First-principles data

Formula & Space group & System & Method & Remark & Result \\
\hline
Br1 H1 Se1 Sr1 & P63mc, No. 186 & - & revTPSS & - & conduction-band effective mass 0.47 m_0 \\
Al2 Co2 Ge1 & P-3m1, No. 164 & - & r²SCAN & - & number of electrons in occupied 4p states per Ge atom 2.9; occupied Ge 4p band center relative to the Fermi level -4.43 eV \\
Cs3Rb3H3BrCl2 & Cm & - & GGA-PBEsol & - & GH 6.67 GPa; Young's modulus (Voigt–Reuss–Hill average) 16.80 GPa; maximum zone-centre phonon frequency ω_max of the modelled cell 554.5 cm-1; mixing enthalpy with respect to R3m CsRbHCl and R3m CsRbHBr 1.316 meV/atom; Poisson's ratio (Voigt–Reuss–Hill average) 0.260; polycrystalline P-wave velocity 2.509 km s⁻¹ \\
ordered Ga0.5Al0.5Sb & P-4m2, No. 115 & at a temperature of 600 K & r²SCAN+rVV10 & - & cubic-to-harmonic force ratio in percent at classical thermal displacements 23; percentage of the inverse lifetime of heat-carrying phonons due to four-phonon collisions 34; coherences' conductivity κC as a percentage of total lattice thermal conductivity 0.00 \\
As4 Hf1 Ni2 Pd2 Ti2 & Pm, No. 6 & - & r²SCAN & - & number of electrons in occupied 4d states per Pd atom 9.2; occupied Pd 4d band center relative to the Fermi level -3.79 eV; number of electrons in occupied 4s states per As atom 1.6; occupied As 4s band center relative to the Fermi level -12.19 eV; number of electrons in occupied 4p states per As atom 3.8; occupied As 4p band center relative to the Fermi level -4.35 eV \\
LuTiO3 perovskite & - & - & r²SCAN+U & - & μ_Ti 0.68 Bohr magnetons \\
Mo1 S8 W1 Zr2 & P3m1, No. 156 & - & rVV10 & - & density of states N(E) averaged over approximately EF ± 0.4 eV 0.245 states/eV per atom \\
Cu1 Sb1 V1 & I4/mmm, No. 139 & - & r²SCAN & - & optical reflectivity R at 450 nm 49 %; optical reflectivity R at 550 nm 46 %; optical reflectivity R at 633 nm 47 %; optical reflectivity R at 650 nm 47 % \\
K2 Pb2 S1 Te2 & C2/m, No. 12 & - & r²SCAN+rVV10 & - & formation energy from the elements -0.78 eV/atom \\
Li2 O2 Pd1 & Immm, No. 71 & O_i & r²SCAN with HSE06 band edges & further charges may be stable & (0/−) thermodynamic transition level above the valence band edge 2.19 eV; (0/−) thermodynamic transition level below the conduction band edge 1.00 eV \\
Cu3SeAt & Cm & - & r²SCAN+rVV10 & - & calculated smallest direct gap 0.38 eV; calculated band gap including spin-orbit coupling 0.29 eV; calculated SOC-corrected minimum direct gap 0.30 eV \\
Hf8C4N3 & C2/m & - & r²SCAN & - & ρ_calc 13.07 g/cc; decomposition energy (negative if stable) 0 meV/atom; cohesion energy 7.85 eV/atom; Fermi-level density of states 0.21 per eV per atom \\
Ag2AlBSe4 & I-4 & - & r²SCAN & - & energy offset between the first and second valence bands 0.29 eV \\
Li1 Mg1 Ni1 Zn3 & C2, No. 5 & (001) surface & RPBE & - & H adsorption energy (RPBE) -0.14 eV \\
HfZrS3Se & Pm & - & HSE06+D3 & - & average volume per atom 23.7 Å³/atom \\
Cr1 O5 Ti2 & P-1, No. 2 & (010) surface, O-terminated, with O and 2 Ti beneath, from the bulk band edges & HSE & - & surface EA 3.57 eV \\